Computed values

Formula & Symmetry & Method & Remark & Result \\
\hline
PdMg2 & Fm-3m & PET-MAD-S 1.6 (machine-learned potential) & - & volume of the conventional unit cell 248.5 Å³; number of formula units Z 4 \\
CeNiAl2 & Cmcm & DFT-r2SCAN & doubtful & cell volume (16 atoms) 299.2 Å³ \\